CaPt2Si2 (#129)
functional: r2SCAN
energy above hull (E_hull): 0.0 meV atom⁻¹
energy of cohesion: 5.57 eV atom⁻¹
density of states at the Fermi energy: 0.41 per eV per atom
Sommerfeld parameter γ from the bare DOS at E_F: 4.80 mJ/(mol K²)
density: 9.30 g/cc
ΔE_f with SOC: -1.001 eV atom⁻¹

Na2P2S6 (#11)
functional: r2SCAN
S_vib(50 K): 45 J/(mol K)
S_vib(100 K): 114 J/(mol K)
S_vib(200 K): 225 J/(mol K)
S_vib(298 K): 306 J/(mol K)
S_vib(600 K): 466 J/(mol K)
S_vib(1000 K): 590 J/(mol K)

TaVGa (#74), -1% (100) biaxial strain
functional: PBEsol+DMFT
electronic heat capacity coefficient: 6.390 mJ/(mol K²)

BaPt2P3 (#14)
functional: r2SCAN
S_vib(50 K): 31.8 J/(mol K)
S_vib(100 K): 75.0 J/(mol K)
S_vib(200 K): 143.4 J/(mol K)
S_vib(298 K): 193.2 J/(mol K)
S_vib(600 K): 291.0 J/(mol K)
S_vib(1000 K): 366.0 J/(mol K)

Rb4NaNp3S8 (R-3m)
functional: r2SCAN+rVV10
energy above hull (E_hull): 14 meV atom⁻¹
energy of cohesion: 4.51 eV atom⁻¹
density of states at the Fermi energy: 0.25 per eV per atom
Sommerfeld parameter γ from the bare DOS at E_F: 9.6 mJ/(mol K²)
density: 4.97 g/cc
ΔE_f with SOC: -1.761 eV atom⁻¹

Ba2Sr2BiSbO (#107)
functional: r2SCAN+rVV10
S_vib(50 K): 55.3 J/(mol K)
S_vib(100 K): 135.8 J/(mol K)
S_vib(200 K): 240.8 J/(mol K)
S_vib(298 K): 307.3 J/(mol K)
S_vib(600 K): 427.0 J/(mol K)
S_vib(1000 K): 515.2 J/(mol K)

bulk PdGa5
functional: r2SCAN
relative formation volume: -7.45 %
formation enthalpy: -128.4 kJ/mol
decomposition energy (compound minus competing phases): 7.2 kJ/mol
Young's modulus E: 114 GPa
bulk modulus of elasticity: 86 GPa
rigidity modulus: 44 GPa

LaGe2 (#65)
functional: r2SCAN
energy above hull (E_hull): 51 meV atom⁻¹
energy of cohesion: 4.61 eV atom⁻¹
density of states at the Fermi energy: 0.53 per eV per atom
Sommerfeld parameter γ from the bare DOS at E_F: 3.75 mJ/(mol K²)
density: 6.50 g/cc
expt.: LaGe2 (phase not stated): Sommerfeld coefficient 3.9 mJ/(mol K²) (specific heat); LaGe2 (α-ThSi2 type, I41/amd): density 7.059 g/cm³ (pycnometric)

Sr3GaTi2O9 (#164)
functional: r2SCAN
energy above hull (E_hull): 42 meV atom⁻¹
energy of cohesion: 5.92 eV atom⁻¹
density of states at the Fermi energy: 0.29 per eV per atom
Sommerfeld parameter γ from the bare DOS at E_F: 10.2 mJ/(mol K²)
density: 5.31 g/cc

MgPtZn (#63)
functional: r2SCAN
energy above hull (E_hull): 35 meV atom⁻¹
energy of cohesion: 3.60 eV atom⁻¹
density of states at the Fermi energy: 0.34 per eV per atom
Sommerfeld parameter γ from the bare DOS at E_F: 2.40 mJ/(mol K²)
density: 9.51 g/cc
ΔE_f with SOC: -0.624 eV atom⁻¹

ZnGaAlTe4 (#82)
functional: first-order quasi-harmonic phonons in HSE06 (with r2SCAN's k-mesh correction)
B_Reuss at room temperature from HSE06: 31.2 GPa
coefficient of linear thermal expansion α_L at room temperature, averaged over directions (HSE06 hybrid functional): 9.3 10⁻⁶/K
HSE06-calculated mean Grüneisen constant at room temperature: 0.70
HSE06 isobaric heat capacity at room temperature: 166.6 J/(mol K)
rate of pressure rise with temperature at constant volume (HSE06, 300 K): 0.89 MPa/K
HSE06 volume at room temperature including vibrational effects: 31.27 Å³/atom

Sc2TiRu2 (#65)
functional: r2SCAN
energy above hull (E_hull): 88 meV atom⁻¹
energy of cohesion: 5.62 eV atom⁻¹
density of states at the Fermi energy: 0.45 per eV per atom
Sommerfeld parameter γ from the bare DOS at E_F: 5.35 mJ/(mol K²)
density: 6.16 g/cc

AgNi6S8 (R-3)
functional: r2SCAN
energy above hull (E_hull): 89 meV atom⁻¹
energy of cohesion: 3.99 eV atom⁻¹
density of states at the Fermi energy: 0.30 per eV per atom
Sommerfeld parameter γ from the bare DOS at E_F: 10.5 mJ/(mol K²)
density: 4.89 g/cc

Zr2TiO (#15)
functional: PBEsol+DMFT
electronic heat capacity coefficient: 4.404 mJ/(mol K²)

CaMg4Ge3 (P4/mmm)
functional: PET-OMAD-S (machine-learned potential)
lowest optical-branch frequency at the BZ center (negative for an imaginary mode): 38.38 1/cm
mean coefficient of linear thermal expansion at room temperature: 22.21 10⁻⁶/K
Gruneisen gamma at room temperature: 1.824
Cp (300 K): 193.60 J/(mol K)
S_298.15: 268.96 J/(mol K)

BaLa4Se6 (#63)
functional: r2SCAN+rVV10
energy above hull (E_hull): 36 meV atom⁻¹
energy of cohesion: 5.52 eV atom⁻¹
density of states at the Fermi energy: 0.34 per eV per atom
Sommerfeld parameter γ from the bare DOS at E_F: 8.8 mJ/(mol K²)
density: 5.74 g/cc

LaAuO2 (Immm)
functional: r2SCAN
S_vib(50 K): 16.8 J/(mol K)
S_vib(100 K): 43.2 J/(mol K)
S_vib(200 K): 86.0 J/(mol K)
S_vib(298 K): 118.0 J/(mol K)
S_vib(600 K): 181.6 J/(mol K)
S_vib(1000 K): 231.2 J/(mol K)

MnFeAl (#107)
functional: PBEsol+DMFT
electronic heat capacity coefficient: 10.476 mJ/(mol K²)

ordered Mg0.4Cd0.6Te (#119)
functional: r2SCAN
lowest optical-branch frequency at the BZ center (negative for an imaginary mode): 29.88 1/cm
Gruneisen gamma at room temperature: 0.491
Cp (300 K): 48.10 J/(mol K)
S_298.15: 88.70 J/(mol K)

BiU2N2 (#139)
functional: r2SCAN
energy above hull (E_hull): 0.0 meV atom⁻¹
energy of cohesion: 5.97 eV atom⁻¹
density of states at the Fermi energy: 0.58 per eV per atom
Sommerfeld parameter γ from the bare DOS at E_F: 6.85 mJ/(mol K²)
density: 12.12 g/cc
ΔE_f with SOC: -1.470 eV atom⁻¹

Ni11Ge2Se4 (#99)
functional: r2SCAN+rVV10
energy above hull (E_hull): 24 meV atom⁻¹
energy of cohesion: 4.58 eV atom⁻¹
density of states at the Fermi energy: 0.45 per eV per atom
Sommerfeld parameter γ from the bare DOS at E_F: 18.0 mJ/(mol K²)
density: 7.96 g/cc

NiCuAl2 (Fm-3m)
functional: r2SCAN
energy above hull (E_hull): 24 meV atom⁻¹
energy of cohesion: 4.40 eV atom⁻¹
density of states at the Fermi energy: 0.22 per eV per atom
Sommerfeld parameter γ from the bare DOS at E_F: 2.08 mJ/(mol K²)
density: 5.97 g/cc

MoPt3 (#123)
functional: PBEsol+DMFT
electronic heat capacity coefficient: 7.944 mJ/(mol K²)

PdAgO2 (#53)
functional: PBEsol+DMFT
electronic heat capacity coefficient: 5.092 mJ/(mol K²)